* AlBNSb in P3m1: r2SCAN+rVV10 volume of the unit cell (Z = 3) 178.2 Å³
* parkerite-type Pd3Bi2Se2: r2SCAN cell volume V (Z = 4) 624.4 Å³
* Tl3AsSe3 in R3m: PBEsol unit cell volume (hexagonal axes, Z = 3) 584.8 Å³
* intermetallic CaZnGa3 in I-4m2: r2SCAN unit-cell volume 190.6 Å³, number of formula units Z 2, volume per atom 19.06 Å³
* AgCl in Pm-3m: PET-MAD-S 1.6 (machine-learned potential) conventional cell volume (Z = 1) 39.86 Å³
* holmium zinc antimonide (Ho2ZnSb4) in P-4m2: r2SCAN+rVV10 unit cell volume (Z = 1) 179.2 Å³, volume per atom 25.60 Å³
* Mg2TiSiO6 in R3: rigid-ion Morse (force field) unit cell volume (hexagonal axes) 297.1 Å³, number of formula units Z 3
* intermetallic TaCuAg in P4/nmm: PBEsol cell volume (6 atoms) 91.87 Å³
* La3HF2Cl6 in Cm: vdW-DF2 volume of the conventional unit cell 599.6 Å³, number of formula units Z 2
* lithium potassium bismuth chloride (LiK2BiCl6) in R3: r2SCAN unit cell volume (hexagonal axes, 30 atoms) 833.4 Å³
* intermetallic PtNi5 in Pmmm: MEAM (force field) conventional cell volume (Z = 1) 69.80 Å³
* In5N2PSbAs in Cm: rev-vdW-DF2 volume of the unit cell 474.1 Å³, number of formula units Z 2
* LiLuNiSn in F-43m: PET-OMat-S (machine-learned potential) conventional cell volume (Z = 4) 269.3 Å³
* MgCdS2 in P3m1: PBEsol unit cell volume 94.69 Å³, number of formula units Z 1, volume per atom 23.67 Å³
* Sr3Ga3Al in Imm2: r2SCAN+rVV10 conventional cell volume (14 atoms) 404.7 Å³
* GaBPSb in P3m1: PBEsol+D3(BJ) conventional cell volume (Z = 1) 74.55 Å³
* NaGaGe2O6 clinopyroxene: PBEsol volume of the unit cell (Z = 4) 459.9 Å³, volume per atom 11.50 Å³
* scandium aluminum indium nitride (Sc8AlInN10) in P-1: MACE-MPA-0 (machine-learned potential) volume of the conventional unit cell 226.3 Å³, number of atoms in the cell 20
* intermetallic Ni2Ag3 in R-3m: r2SCAN conventional cell volume (hexagonal axes) 220.2 Å³, number of formula units Z 3
* HfTiMn3SiH3 in P63mc: PBEsol volume of the unit cell 174.6 Å³, number of formula units Z 2
* V3SbRh12 in Im-3m: PET-OMAD-S (machine-learned potential) unit cell volume (32 atoms) 435.9 Å³, volume per atom 13.62 Å³
* scandium titanium oxide (ScTiO) in P4/nmm: optB86b-vdW unit cell volume (6 atoms) 79.02 Å³, volume per atom 13.17 Å³
* Sr2OBr2 in Cmmm: PBE conventional cell volume 274.5 Å³, number of atoms in the cell 10
* Zr3S2Se2Te2 in P3m1: r2SCAN+D3(BJ) unit-cell volume 236.8 Å³, number of atoms in the cell 9
* intermetallic MgScIrNi in F-43m: PBEsol unit cell volume (16 atoms) 240.2 Å³
* B1 ScSb: r2SCAN unit cell volume (8 atoms) 203.5 Å³
* intermetallic TiZn5 in P2/m: r2SCAN unit cell volume 86.65 Å³, number of formula units Z 1
* actinium manganese oxide (AcMnO3) in Pm-3m: r2SCAN cell volume (5 atoms) 62.20 Å³
* Al5As3Se3 in Pmm2: r2SCAN unit cell volume (11 atoms) 264.7 Å³
* RuRhCdSn in F-43m: SOGGA11 cell volume V (Z = 4) 270.4 Å³, volume per atom 16.90 Å³
* LuVGe in I4/mmm: r2SCAN unit cell volume 219.7 Å³, number of atoms in the cell 12
* nickel vanadium oxide (NiV2O6) in Amm2: PBEsol unit cell volume 251.8 Å³, number of formula units Z 2